Calculated properties

compound, space group, functional, calculated min. direct gap [eV], mass density [g/cc], formation energy with respect to competing phases [meV/atom]
NiCrTiS₄, "Cm, #8", r2SCANh, 1.01, 4.07, 7